* KCoO$_{2}$ (space group P4/nmm): r²SCAN+U average second-order on-site IFC of K atoms 52 N/m, average second-order on-site IFC of Co atoms 325 N/m, average second-order on-site IFC of O atoms 175 N/m
* CuMg2GaS4 (space group I-42m): AFQMC on cohesion (against r²SCAN) auxiliary-field quantum Monte Carlo correction to the cohesive energy 0.03 eV/atom
* RbMgAsI$_{6}$ (space group P312), Ge-for-As substitution, at the chemical potentials of the host's decomposition phases: r²SCAN+rVV10 with HSE06 band edges formation energy for E$_{F}$ in the middle of the band gap 0.17 eV
* Sc$_{4}$SiC$_{2}$S (space group P$\bar{6}$m2): r2SCAN volume-normalized absorption cross section of a small nanosphere in water (400–700 nm) 18 μm²/μm³, volume-normalized absorption cross section of a small nanosphere in water (700–1350 nm) 4.5 μm²/μm³
* hexagonal GaN(10$\bar{1}$0) covered by hexagonal ZrNi$_{3}$(10$\bar{1}$0): r²SCAN+rVV10 shortest interfacial contact distance 2.09 Å, interfacial dipole shift -1.17 eV
* C$_{16}$H$_{11}$N$_{3}$ (space group P$\bar{1}$): r²SCAN+rVV10 bulk modulus B$_{0}$ 12 GPa
* Rb$_{5}$AgPoO$_{2}$ (space group P4/mmm): r²SCAN+rVV10 average partial charge on rubidium by Bader partitioning 0.77 e, average partial charge on silver by Bader partitioning 0.16 e, average partial charge on polonium by Bader partitioning -1.43 e, average partial charge on oxygen by Bader partitioning -1.28 e
* Nb2GaC MAX phase (space group P63/mmc): r2SCAN SC gap 0.11 meV, London length λ$_{L}$ 52 nm, superconducting coherence length 690 nm, renormalized Sommerfeld coefficient γ$_{0}$(1 + λ$_{ep}$) 6.0 mJ/(K² mol of formula units), spin-summed Fermi-level DOS 0.45 per eV per atom, plasma frequency ω$_{p}$ 4.6 eV
* SrCaSn (space group Pnma): r²SCAN with spin–orbit coupling (remark: The undoped crystal's own electrons and holes change the coefficient by 10 μV/K or more up to 10¹⁸ per cm³ at 600 K and up to 10¹⁹ at 900 K, and the second set's often at heavier doping and lower temperature too. Those values, of which some even have their sign reversed, hang on the gap, and on giving electrons and holes the same relaxation time. r2SCAN usually makes a gap too narrow. HSE06 gives these bands a gap of 0.64 eV) σ/τ at zero doping and T = 300 K 3.8e-05 ×10¹⁸ per Ω m s, σ/τ at zero doping and T = 600 K 0.023 ×10¹⁸ per Ω m s, σ/τ at zero doping and T = 900 K 0.26 ×10¹⁸ per Ω m s
* LaIrB (space group Cmce): r2SCAN DOS at E$_{F}$ 0.45 per eV per atom
* Tl2PbCr2O8 (space group R-3m): r2SCAN electron effective mass m$_{n}$* (density of states) 4.0 m₀, N$_{c}$ at 300 K 2e+20 cm⁻³, ΔE to next CB 0.00 eV, effective mass of holes 2.2 m₀, m$_{h}$* (DOS) 6.3 m₀, VB effective density of states at 300 K 4e+20 cm⁻³
* Cs2AuBr (space group Cmcm): r2SCAN theoretical E$_{g}$^dir 1.082 eV
* Ag$_{2}$GaAlTe$_{4}$ (space group I$\bar{4}$): r²SCAN and r²SCAN+rVV10 ordinary index of refraction n$_{o}$ (E ⊥ c) 2.950, refractive index for light polarized along the c axis 2.943
* Ag$_{3}$NbSe$_{4}$ (space group P$\bar{4}$3m), at 300 kelvin: r²SCAN+rVV10 frequency below which phonons contribute 50% of κ$_{L}$ in 100 nm grains 26 1/cm, frequency below which phonons contribute 90% of κ$_{L}$ in 100 nm grains 53 1/cm
* potassium tetrafluoroargentate (space group I4/mcm): r2SCAN rigidity modulus 9.9 GPa, modulus of elasticity 26.6 GPa, negative ratio of transverse to axial strain 0.34, volumetric mass density 3.75 g/cc, bulk modulus under hydrostatic loading 27.3 GPa, universal anisotropic index 0.54 [experimental value: density = 3.81 g/cm³ (KBrF4 type, powder, X-ray density)]
* C$_{4}$F$_{6}$ (space group R$\bar{3}$m), (0001)-plane biaxial strain: +3%, cell clamped out of plane: PBEsol+D3(BJ) strain energy E$_{s}$ 3.167 meV/atom, mean in-plane stress (negative in compression) 1.283 GPa